We ran r2SCAN+rVV10 on trigonal Al13AsP10S3 (P3) and found that its unit cell volume is 564.3 Å³ and its number of atoms in the cell is 27. When monoclinic intermetallic PdNi (C2/m) is calculated with DFT (PBEsol), the unit cell volume (8 atoms) is 100.8 Å³. When Ba2ZnSi (R3m) is calculated with DFT (r2SCAN), the conventional cell volume (hexagonal axes) is 446.7 Å³ and the number of formula units Z is 3. When Fe3Co3Pt2 (Pmmm) is calculated with DFT (PBEsol), the unit cell volume is 96.61 Å³ and the number of formula units Z is 1. We ran DFT (r2SCAN) on hexagonal zirconium selenide ZrSe (P-62m) and found that its unit cell volume (Z = 3) is 136.2 Å³. When CaLaRhGe2 (C2/m) is calculated with DFT (r2SCAN), the unit cell volume (20 atoms) is 465.2 Å³. When orthorhombic lithium strontium vanadium oxide LiSrVO4 (Cmcm) is calculated with PBE+U, the unit cell volume is 413.3 Å³, the number of atoms in the cell is 28 and the volume per atom is 14.76 Å³. We ran SOGGA on Y2Se3 (R-3c) and found that its unit cell volume (hexagonal axes, 30 atoms) is 832.3 Å³ and its volume per atom is 27.74 Å³.